compound & symmetry & theory & result \\
\hline
Sc3AgAl3Sn2 & No. 189 & DFT-r2SCAN & Fermi-level DOS including spin-orbit effects 0.46 per eV per atom \\
Hf2Fe3Si & No. 194 & DFT-r2SCAN & Fermi-level DOS including spin-orbit effects 0.36 per eV per atom; spin-orbit-corrected cohesive energy E_coh 5.57 eV/atom \\